Calculated properties

Task: estimate the r²SCANh result for Ag2O6TeZn2 (C2/m).
Answer: unit cell volume 303.8 Å³ and number of formula units Z 2

Q: What does r2SCAN meta-GGA give for Ba2LuNbO6 (Fm-3m)?
A: The unit cell volume is 589.6 Å³ and the number of atoms in the cell is 40.

Q: What does r2SCAN meta-GGA give for Rh2GaAl intermetallic (Fm-3m)?
A: The unit cell volume (16 atoms) is 213.6 Å³.

Q: What does DFT (PBEsol) give for CdHgSeTe (R3m)?
A: The unit cell volume (hexagonal axes) is 377.2 Å³ and the number of formula units Z is 3.

Q: What does MACE-MPA-0 (machine-learned potential) give for scandium copper oxide (ScCu2O4) (I41/a)?
A: The unit cell volume is 285.0 Å³, the number of formula units Z is 4 and the volume per atom is 10.18 Å³.

Q: What does r²SCAN+rVV10 give for cesium sodium palladium chloride (Cs2NaPdCl6) (P4/mmm)?
A: The unit cell volume is 544.8 Å³ and the number of formula units Z is 2.

Task: estimate the r²SCANh result for rubidium chromium chloride (RbCrCl3) (Cmcm).
Answer: unit cell volume 534.6 Å³, number of formula units Z 4 and volume per atom 26.73 Å³

Q: What does PET-OMAD-S (machine-learned potential) give for InGa2P3 (P63mc)?
A: The unit cell volume is 262.3 Å³ and the number of atoms in the cell is 12.

Task: estimate the vdW-DF2 result for zinc nitride (Zn4N) (Pm-3m).
Answer: unit cell volume (5 atoms) 83.34 Å³

Q: What does HSE06 hybrid DFT give for barium bismuth sulfide (BaBi2S6) (C2/m)?
A: The unit cell volume (18 atoms) is 538.6 Å³.

Q: What does SevenNet-l3i5 (machine-learned potential) give for MgNiIn intermetallic (Pnma)?
A: The unit cell volume is 229.4 Å³ and the number of formula units Z is 4.

Task: estimate the SCAN+rVV10 result for Hg2SSe (I-42d).
Answer: unit cell volume 433.7 Å³ and number of formula units Z 4

Q: What does DFT (PBE) give for Mn2SeTe (P-6m2)?
A: The unit cell volume is 84.42 Å³, the number of formula units Z is 1 and the volume per atom is 21.11 Å³.

Q: What does HSEsol give for Mn2SiO4 (Pnma)?
A: The unit cell volume is 315.8 Å³ and the number of atoms in the cell is 28.

Q: What does DFT (PBEsol) give for Ba3CaIr2O8 (P-3m1) (remark: doubtful)?
A: The unit cell volume is 225.7 Å³, the number of formula units Z is 1 and the volume per atom is 16.12 Å³.

Q: What does r2SCAN meta-GGA give for lanthanum yttrium aluminum oxide (LaYAl2O6) (I-42m)?
A: The unit cell volume (20 atoms) is 209.8 Å³ and the volume per atom is 10.49 Å³.